Calculated properties

Q: What does r2SCAN give for Y11Pt4Ga9 [Cmmm]?
A: The resistivity times mean free path along worst axis is 43.1 ×10⁻¹⁶ Ω m².

Task: estimate the r2SCAN result for LaGe<sub>3</sub> [Cmcm].
Answer: resistivity times mean free path along worst axis 71.8 ×10⁻¹⁶ Ω m²

Task: estimate the r2SCAN result for Sn<sub>2</sub>Zn<sub>2</sub>Ca [P2<sub>1</sub>/m].
Answer: resistivity times mean free path along worst axis 151 ×10⁻¹⁶ Ω m²

Q: What does r2SCAN give for NiMo<sub>3</sub>Ti<sub>4</sub> [Pmmm]?
A: The resistivity times mean free path along worst axis is 12.1 ×10⁻¹⁶ Ω m².